DFT results

crystal & space group & functional & energy above the hull (EAH) [meV/atom] & cohesive energy [eV/atom] & mass per unit volume [g cm⁻³] \\
\hline
triclinic C$_{22}$H$_{18}$N$_4$O$_2$S$_2$ & P$\bar{1}$ & r²SCAN+rVV10 & 194 & 5.15 & 1.51 \\